compound & symmetry & functional & theoretical energy band gap [eV] \\
\hline
Mg2GeSiP4 & I-4 & evGW@r2SCAN & 2.4 \\
ZrMnB4 & Pbam & DFT-r2SCAN & 0.0 \\